Computed values

monoclinic CGeSi6 (Cm, no. 8) / r²SCAN / lowest zone-centre optic mode frequency (negative when imaginary) 104.3 cm-1
orthorhombic ZrPd3Au2 (Cmmm, no. 65), biaxially strained by +1% in the (001) plane / EAM (force field) / lowest zone-centre optic mode frequency (negative when imaginary) 72.61 cm-1
hexagonal Ta5MoN6 (P-62m, no. 189) / GGA-PBEsol / lowest zone-centre optic mode frequency (negative when imaginary) 150.7 cm-1 / phonon contribution to the basal-plane electrical resistivity at 300 K 24.95 μΩ-cm / c-axis electron-phonon resistivity at 300 K 27.51 μΩ-cm / λ 0.296 / electron mean free path at 300 K 9.958 nm
monoclinic HfSn2O6 (Cm, no. 8) / r²SCAN / lowest zone-centre optic mode frequency (negative when imaginary) 104.3 cm-1 / average electronic part of the relative permittivity 3.943 / static refractive index n(0) averaged over directions 1.986
orthorhombic TaWNiCu (Pmmm, no. 47) / GGA-PBEsol / lowest zone-centre optic mode frequency (negative when imaginary) 110.5 cm-1
rhombohedral YGaCl6 (R-3, no. 148) / GGA-PBEsol / lowest zone-centre optic mode frequency (negative when imaginary) 82.92 cm-1 / average electronic part of the relative permittivity 3.866 / static refractive index n(0) averaged over directions 1.966 / signed birefringence (nε − nω) 0.039
trigonal Mg3Mn3Se4Te2 (P3m1, no. 156), biaxially strained by +2% in the (0001) plane / HSE (remark: not the ground state) / lowest zone-centre optic mode frequency (negative when imaginary) 25.34 cm-1
orthorhombic CdHgSTe (Pmm2, no. 25) / PET-MAD-S 1.6 (machine-learned potential) / lowest zone-centre optic mode frequency (negative when imaginary) 15.63 cm-1
CdO (Fm-3m), +1.6% biaxial strain in the (001) plane / rev-vdW-DF2 / lowest zone-centre optic mode frequency (negative when imaginary) 206.8 cm-1
SrZnO2 (R-3m) / GGA-PBEsol / lowest zone-centre optic mode frequency (negative when imaginary) 117.6 cm-1
orthorhombic Nb (Fddd, no. 70), biaxially strained by +0.75% in the (010) plane / GGA-PBEsol / lowest zone-centre optic mode frequency (negative when imaginary) 42.96 cm-1
orthorhombic Au2AgAl (Cmmm, no. 65) / PET-OMAD-S (machine-learned potential) / lowest zone-centre optic mode frequency (negative when imaginary) -42.62 cm-1
MnP-type WP (Pnma, no. 62), (001)-plane biaxial strain: +4.5%, cell clamped out of plane / HSE / lowest zone-centre optic mode frequency (negative when imaginary) 111.1 cm-1
tetragonal Hf2CuIn (P4/mmm, no. 123) / GGA-PBEsol / lowest zone-centre optic mode frequency (negative when imaginary) 75.51 cm-1 / phonon contribution to the basal-plane electrical resistivity at 300 K 37.92 μΩ-cm / c-axis electron-phonon resistivity at 300 K 52.31 μΩ-cm / λ 0.476 / electron mean free path at 300 K 4.221 nm
V5Pd (Cmmm), at 3 GPa / r²SCAN / lowest zone-centre optic mode frequency (negative when imaginary) 146.9 cm-1
rhombohedral YCuSe2 (R-3m, no. 166) / LDA / lowest zone-centre optic mode frequency (negative when imaginary) 57.46 cm-1
rock-salt PbSe (Fm-3m, no. 225), shear strain of +6.75% between the [110] and [001] directions / LDA / lowest zone-centre optic mode frequency (negative when imaginary) 54.14 cm-1
orthorhombic WSnO4, biaxially strained by +0.5% in the (001) plane / HSE / lowest zone-centre optic mode frequency (negative when imaginary) -31.24 cm-1
ZrPt3Si2 (P6/mmm) / r²SCAN / lowest zone-centre optic mode frequency (negative when imaginary) -72.66 cm-1
hexagonal Ni3In, -2.4% [1-100] uniaxial strain / GGA-PBEsol / lowest zone-centre optic mode frequency (negative when imaginary) 85.86 cm-1
MgCdHgSe3 (P-4m2) / r²SCAN / lowest zone-centre optic mode frequency (negative when imaginary) 19.87 cm-1 / mean phonon thermal conductivity κph at a temperature of 300 K 1.273 W m⁻¹ K⁻¹ / lattice thermal conductivity κ⊥ (normal to c) at 300 K 1.590 W m⁻¹ K⁻¹ / c-axis lattice thermal conductivity at 300 K 0.640 W m⁻¹ K⁻¹ / direction-averaged lattice contribution to the thermal conductivity at 300 K with every element isotopically pure 1.290 W m⁻¹ K⁻¹
tetragonal BaSiN2 (I-42d, no. 122) / PET-MAD-S 1.6 (machine-learned potential) / lowest zone-centre optic mode frequency (negative when imaginary) 20.35 cm-1
hexagonal NaAlAsH (P63mc, no. 186) / HSE / lowest zone-centre optic mode frequency (negative when imaginary) 57.03 cm-1
trigonal Rb2HfF6 (P-3m1, no. 164) / GGA-PBEsol / lowest zone-centre optic mode frequency (negative when imaginary) 19.24 cm-1 / average electronic part of the relative permittivity 2.224 / static refractive index n(0) averaged over directions 1.491 / signed birefringence (nε − nω) -0.018
InGa2NAs2 (Imm2), +2.25% shear strain between [100] and [001] / PET-OMAD-S (machine-learned potential) / lowest zone-centre optic mode frequency (negative when imaginary) 55.98 cm-1
tetragonal LaIr2AsSi (I4mm, no. 107) / PET-OMat-S (machine-learned potential) / lowest zone-centre optic mode frequency (negative when imaginary) 88.44 cm-1
hexagonal Zn4Pt2InAl (P-6m2, no. 187) / HSE / lowest zone-centre optic mode frequency (negative when imaginary) 39.13 cm-1
tetragonal CsCaP (P4/nmm, no. 129), at p = 2 GPa / GGA-PBEsol / lowest zone-centre optic mode frequency (negative when imaginary) 55.22 cm-1 / average electronic part of the relative permittivity 6.206 / static refractive index n(0) averaged over directions 2.491 / signed birefringence (nε − nω) 0.051
Al4NP2Bi (P-4m2) / HSE / lowest zone-centre optic mode frequency (negative when imaginary) 50.37 cm-1
AlBAs2 (P-4m2), +1% biaxial strain in the (001) plane / r²SCAN / lowest zone-centre optic mode frequency (negative when imaginary) 133.2 cm-1 / mean phonon thermal conductivity κph at a temperature of 300 K 78.97 W m⁻¹ K⁻¹ / lattice thermal conductivity κ⊥ (normal to c) at 300 K 83.07 W m⁻¹ K⁻¹ / c-axis lattice thermal conductivity at 300 K 70.76 W m⁻¹ K⁻¹ / direction-averaged lattice contribution to the thermal conductivity at 300 K with every element isotopically pure 80.12 W m⁻¹ K⁻¹
rhombohedral Au6As2O6SeS (R3, no. 146), in the Ag6As2O6SeS lattice / GGA-PBEsol / lowest zone-centre optic mode frequency (negative when imaginary) 32.26 cm-1
trigonal CaMg5P4 (P-3m1, no. 164), biaxially strained by +2.4% in the (0001) plane / SevenNet-l3i5+D3(BJ) (machine-learned potential) / lowest zone-centre optic mode frequency (negative when imaginary) 84.36 cm-1